Computed values

BaAg2 (space group P6/mmm) by rVV10 → DOS within ~0.4 eV of EF 0.441 states/eV per atom
Au4Ti (space group C2/m, No. 12), substitutional Ga impurity at the Au site, 1 in every 24 substituted by r2SCAN+rVV10 → DOS within ~0.4 eV of EF 0.673 states/eV per atom
Ni12Pd3Mn (space group P4/mmm, No. 123) by DFT-LDA → DOS within ~0.4 eV of EF 1.514 states/eV per atom, spin polarisation of the electronic states near the Fermi level -43.96 %, maximum spin magnetic moment on a single atom 3.052 Bohr magnetons
CrAu12Ag3 (space group P4/mmm), neutral Ag vacancy (site 1 of 2), 32-atom cell by DFT (PBEsol) → DOS within ~0.4 eV of EF 0.379 states/eV per atom, spin polarisation of the electronic states near the Fermi level 14.28 %, total magnetization of the cell 8.505 Bohr magnetons, maximum spin magnetic moment on a single atom 3.719 Bohr magnetons
IrRu3 (space group P63/mmc, No. 194) by DFT-LDA → DOS within ~0.4 eV of EF 0.852 states/eV per atom
Pd4SrO8 (space group R-3m, No. 166), under biaxial strain of +3% in the (0001) plane by revTPSS (remark: doubtful: the average over energy may be far from the value at the Fermi level itself, and can even change the other way) → DOS within ~0.4 eV of EF 0.735 states/eV per atom
VTiTa3C5 (space group I4mm, No. 107), neutral vacant Ta site (site 3 of 3), cell size N_atoms = 50 by r2SCAN meta-GGA → DOS within ~0.4 eV of EF 0.311 states/eV per atom
Ga2InN2As (space group P3m1, No. 156), neutral vacant Ga site (next to 1 N), cell size N_atoms = 24 by DFT-LDA → DOS within ~0.4 eV of EF 0.183 states/eV per atom
Ag2In5 (space group I4/mmm), Cd substituting for In (site 2 of 3), 1 in 25 by r2SCAN meta-GGA → DOS within ~0.4 eV of EF 0.383 states/eV per atom
Cu4FeS4 (space group I-42m, No. 121), substitutional Mn impurity at the Fe site, 1 in every 4 substituted by DFT (PBEsol) → DOS within ~0.4 eV of EF 0.396 states/eV per atom, spin polarisation of the electronic states near the Fermi level 51.70 %, total magnetization of the cell 15 Bohr magnetons, maximum spin magnetic moment on a single atom 2.932 Bohr magnetons
PtRh2YB (space group P2/m, No. 10), substitutional La impurity at the Y site, 1 in every 6 substituted by r2SCAN+SOC → DOS within ~0.4 eV of EF 0.144 states/eV per atom
Mo4Mn5CrCo2 (space group C2/m) by DFT-LDA → DOS within ~0.4 eV of EF 1.180 states/eV per atom
Pt2Ta2HfS10 (space group C2/m, No. 12) by MS1 → DOS within ~0.4 eV of EF 0.279 states/eV per atom
NiPd2CoGe8 (space group C2, No. 5) by MS-B86bl → DOS within ~0.4 eV of EF 0.356 states/eV per atom
Co2MnGe (space group P4/mmm, No. 123), neutral Co on the Ge site, cell size N_atoms = 32 by r2SCAN meta-GGA → DOS within ~0.4 eV of EF 0.438 states/eV per atom, spin polarisation of the electronic states near the Fermi level 33.08 %, total magnetization of the cell 45 Bohr magnetons, maximum spin magnetic moment on a single atom 3.275 Bohr magnetons
La2Y2O (space group P4/mmm) by optB88-vdW → DOS within ~0.4 eV of EF 1.028 states/eV per atom
NiCo2Ti (space group P4/mmm, No. 123), neutral vacant Ti site, cell size N_atoms = 32 by DFT (PBEsol) → DOS within ~0.4 eV of EF 1.077 states/eV per atom, spin polarisation of the electronic states near the Fermi level -53.62 %, total magnetization of the cell 17.12 Bohr magnetons, maximum spin magnetic moment on a single atom 1.295 Bohr magnetons
GaFe9Sc2 (space group P4/mmm, No. 123) by DFT (PBEsol) → DOS within ~0.4 eV of EF 0.991 states/eV per atom, spin polarisation of the electronic states near the Fermi level -46.97 %, maximum spin magnetic moment on a single atom 2.357 Bohr magnetons
Pt2TiS2Se4 (space group P-3m1, No. 164), substitutional I impurity at the Se site (site 1 of 2), 1 in every 16 substituted by rVV10 → DOS within ~0.4 eV of EF 0.504 states/eV per atom
GaZr2N (space group P63/mmc, No. 194), substitutional Pb impurity at the Zr site, 1 in every 16 substituted by DFT (PBEsol) → DOS within ~0.4 eV of EF 0.393 states/eV per atom
PbCuPd2 (space group Pmmn, No. 59) by DFT (PBEsol) → DOS within ~0.4 eV of EF 0.392 states/eV per atom
Zr5Ge2Sb (space group Fmmm, No. 69), neutral Zr on the Ge site, cell size N_atoms = 32 by DFT (PBEsol) → DOS within ~0.4 eV of EF 0.790 states/eV per atom
Sn2Cr3Se8 (space group C2/m) by MS0 → DOS within ~0.4 eV of EF 0.235 states/eV per atom, spin polarisation of the electronic states near the Fermi level 7.77 %, maximum spin magnetic moment on a single atom 3.109 Bohr magnetons
Pt4Zr4SiGe3 (space group Pm, No. 6) by BLYP → DOS within ~0.4 eV of EF 0.297 states/eV per atom